Calculated properties

SrBaPb2S6 (I-42m)
functional: DFT (PBEsol)
cell volume: 555.9 Å³
number of formula units Z: 2

CaAl2ZrO6 (P4/mmm)
functional: PET-OMat-S+D3(BJ) (machine-learned potential)
unit cell volume: 97.94 Å³
number of formula units Z: 1